Calculated properties

r²SCAN run on NbMnPd2 [P4/mmm, No. 123] finished: net magnetisation per formula unit = 1.85 μ_B